compound; symmetry; theory; remark; result
HfRuTaO7; P21/c; r2SCAN+rVV10; -; "volume of the unit cell (Z = 4) 466.4 Å³; volume per atom 11.66 Å³"
NbCo; R-3m; MACE-MPA-0 (machine-learned potential); doubtful: it relaxed to a cell whose proportions differ from the given one's by over 8%; volume of the unit cell (hexagonal axes, Z = 3) 88.77 Å³
strontium orthogermanate (Sr2GeO4); P2_1/m; rigid-ion Morse (force field); -; "volume of the unit cell 235.0 Å³; number of formula units Z 2"
KI; Fm-3m; r2SCAN+D3(BJ); -; volume of the unit cell (8 atoms) 344.5 Å³
SiN; P63/mmc; DFT-r2SCAN; -; volume of the unit cell (8 atoms) 96.16 Å³
In8P5Sb3; Pm; PET-OMAD-S (machine-learned potential); -; "volume of the unit cell 456.0 Å³; number of atoms in the cell 16"
Ga2InAlP4; P3m1; DFT-PBEsol; -; "volume of the unit cell 171.7 Å³; number of formula units Z 1"
YAlF6; P4/mmm; DFT-r2SCAN; -; "volume of the unit cell 128.5 Å³; number of formula units Z 1"
In5AlN6; P3m1; r2SCAN+rVV10; -; "volume of the unit cell 175.3 Å³; number of formula units Z 1"
Co3Pd4Be5; P4/mmm; DFT-r2SCAN; -; volume of the unit cell (12 atoms) 129.0 Å³
LaPtBiO6; P312; r2SCAN+rVV10; -; "volume of the unit cell 130.3 Å³; number of atoms in the cell 9"
TiCu4Al3; P4/mmm; DFT-HSE06; -; "volume of the unit cell 107.7 Å³; number of atoms in the cell 8; volume per atom 13.46 Å³"
ZrTeS4; Pmn2_1; r2SCAN+rVV10; -; "volume of the unit cell 288.7 Å³; number of atoms in the cell 12"
NbFeCo3Cu3; P-4m2; MACE-MPA-0 (machine-learned potential); -; "volume of the unit cell 97.33 Å³; number of atoms in the cell 8"
GaLuO3; Imm2; DFT-PBE; -; volume of the unit cell (20 atoms) 231.4 Å³
Sc2In2GaN5; Cm; DFT-PBEsol; -; "volume of the unit cell 227.2 Å³; number of formula units Z 2"